compound; space group; case; functional; remark; result
RbZr2(PO4)3; R-3c; Al on Zr's site, in the growth that favours it most; r2SCAN with HSE06 band edges; further charges may be stable; "formation energy with Fermi level at valence band top (charge 0) 1.88 eV; formation energy with Fermi level at valence band top (charge -1) 3.61 eV"
monoclinic Sr2ScSbO6; P21/c; point defect Sr_Sc, in the growth environment that most promotes this defect; r2SCAN with HSE06 band edges; further charges may be stable; "formation energy with Fermi level at valence band top (charge +1) 2.67 eV; formation energy with Fermi level at valence band top (charge 0) 2.29 eV; formation energy with Fermi level at valence band top (charge -1) 3.52 eV"
ekanite (Ca2ThSi8O20); -; point defect Th_Ca, in the growth environment that most promotes this defect; r2SCAN with HSE06 band edges; further charges may be stable; "formation energy with Fermi level at valence band top (charge +2) -6.84 eV; formation energy with Fermi level at valence band top (charge +1) -1.47 eV; formation energy with Fermi level at valence band top (charge 0) 4.89 eV"
K3AlAs2; P-1; V on Al's site, site 2i at 0.17 0.11 0.51, in the growth that favours it most; r2SCAN+rVV10 with HSE06 band edges; -; "formation energy with Fermi level at valence band top (charge +2) -0.78 eV; formation energy with Fermi level at valence band top (charge +1) -0.44 eV; formation energy with Fermi level at valence band top (charge 0) 0.45 eV; formation energy with Fermi level at valence band top (charge -1) 2.14 eV; formation energy with Fermi level at valence band top (charge -2) 3.41 eV"
hexagonal Mg2Ti3O8; P63mc; point defect O_i, in the growth environment that most promotes this defect; r2SCAN with HSE06 band edges; further charges may be stable; "formation energy with Fermi level at valence band top (charge 0) 2.76 eV; formation energy with Fermi level at valence band top (charge -1) 5.89 eV"
monoclinic BeAs2; C2/c; point defect N_As, 8f (0.17, 0.06, 0.93), growth conditions giving the lowest defect formation energy; r2SCAN with HSE06 band edges; -; "formation energy with Fermi level at valence band top (charge 0) 2.96 eV; formation energy with Fermi level at valence band top (charge -2) 5.23 eV"
tetragonal yttrium molybdate; P-421m; point defect Y_i, in the growth environment that most promotes this defect; r2SCAN with HSE06 band edges; -; "formation energy with Fermi level at valence band top (charge +3) -7.31 eV; formation energy with Fermi level at valence band top (charge +2) -3.75 eV; formation energy with Fermi level at valence band top (charge +1) 0.54 eV; formation energy with Fermi level at valence band top (charge 0) 4.88 eV"
orthorhombic Cd4OS3; Pmn21; point defect O_i, in the growth environment that most promotes this defect; r2SCAN with HSE06 band edges; -; "formation energy with Fermi level at valence band top (charge +2) 1.29 eV; formation energy with Fermi level at valence band top (charge +1) 1.00 eV; formation energy with Fermi level at valence band top (charge 0) 1.87 eV; formation energy with Fermi level at valence band top (charge -1) 4.32 eV; formation energy with Fermi level at valence band top (charge -2) 5.96 eV"
orthorhombic Lu2WO6; P212121; point defect H_i, in the growth environment that most promotes this defect; r2SCAN with HSE06 band edges; -; "formation energy with Fermi level at valence band top (charge +1) -2.47 eV; formation energy with Fermi level at valence band top (charge 0) 1.54 eV; formation energy with Fermi level at valence band top (charge -1) 5.97 eV"
hexagonal SrNb4O11; P6322; point defect v_Sr, in the growth environment that most promotes this defect; r2SCAN with HSE06 band edges; further charges may be stable; "formation energy with Fermi level at valence band top (charge +2) 0.76 eV; formation energy with Fermi level at valence band top (charge +1) 2.11 eV; formation energy with Fermi level at valence band top (charge 0) 3.79 eV; formation energy with Fermi level at valence band top (charge -2) 5.84 eV"
orthorhombic Sr2MgBiSb; Cmc21; point defect Sb_Bi, in the growth environment that most promotes this defect; r2SCAN+rVV10 with HSE06 band edges; -; formation energy with Fermi level at valence band top (charge 0) -0.07 eV
monoclinic MgTa2Ir3Sb3; Cc; point defect Sn_Sb, Wyckoff position 4a at (0.25, 0.25, 0.26), chemical potentials most favourable to the defect; r2SCAN with HSE06 band edges; -; "formation energy with Fermi level at valence band top (charge 0) 0.45 eV; formation energy with Fermi level at valence band top (charge -1) 0.49 eV"